Calculated properties

[r2SCAN] Pt1 Sc1 Y1 Zn1 [F-43m]: states at Fermi level with spin-orbit coupling = 0.47 per eV per atom, cohesive energy with spin-orbit coupling = 4.51 eV/atom
[r²SCAN+rVV10] Hg3GaI [P1]: states at Fermi level with spin-orbit coupling = 0.20 per eV per atom
[r2SCAN] Ga1 Pt3 Zn2 [Cmmm]: states at Fermi level with spin-orbit coupling = 0.21 per eV per atom
[r2SCAN] TiNbWIr [F-43m]: states at Fermi level with spin-orbit coupling = 0.18 per eV per atom, cohesive energy with spin-orbit coupling = 6.70 eV/atom
[r2SCAN] Fe2 Pt9 W1 [P4/mmm]: states at Fermi level with spin-orbit coupling = 0.65 per eV per atom, cohesive energy with spin-orbit coupling = 5.52 eV/atom
[r2SCAN] Au2 Mg8 Ni1 [C2/m]: states at Fermi level with spin-orbit coupling = 0.36 per eV per atom
[r2SCAN] Al2 Ni9 Ta1 [P4/mmm]: states at Fermi level with spin-orbit coupling = 0.46 per eV per atom, cohesive energy with spin-orbit coupling = 5.07 eV/atom
[r2SCAN] As4 La2 Ni1 Pt3 [P-4m2]: states at Fermi level with spin-orbit coupling = 0.30 per eV per atom
[r2SCAN] Ir5 Y6 [Immm]: states at Fermi level with spin-orbit coupling = 0.38 per eV per atom, cohesive energy with spin-orbit coupling = 5.96 eV/atom
[r2SCAN] Pt5 Sc2 Si3 [Cmc2₁]: states at Fermi level with spin-orbit coupling = 0.37 per eV per atom, cohesive energy with spin-orbit coupling = 5.80 eV/atom
[r2SCAN] Ag1 Al2 Cr1 Ir2 Ti2 [P-4m2]: states at Fermi level with spin-orbit coupling = 0.44 per eV per atom
[r²SCAN+rVV10] SnGeTe2 [Pm]: states at Fermi level with spin-orbit coupling = 0.00 per eV per atom